Mn4CoGa in C2/m / DFT (PBEsol) (remark: doubtful) / density of states within about 0.4 eV of the Fermi energy: 0.975 states/eV per atom / spin polarization near the Fermi level: -9.62 % / highest Γ-point phonon frequency of the simulation cell: 303.5 cm^-1 / largest on-site spin moment: 1.985 μB
body-centered cubic W(110)/t-HfO2(001), lattice match 3 / r2SCAN+rVV10 / shortest distance across the interface: 2.12 Å / interfacial dipole energy: 0.209 eV
CrHP2O7·7H2O in P-1 / r2SCAN+U+rVV10 shifted to the HSE06 gap / refractive index in the long-wavelength limit: 1.54 / clamped-ion dielectric permittivity ε(∞): 2.38 / refractive index at a wavelength of 589 nm: 1.55 / birefringence Δn at long wavelengths: 0.023 / Δn at 589 nm: 0.025 / νd: 73
MgPaI6 in C2/m, No. 12 / r2SCAN+rVV10 / total magnetic moment per atom: 0.1 Bohr magnetons per atom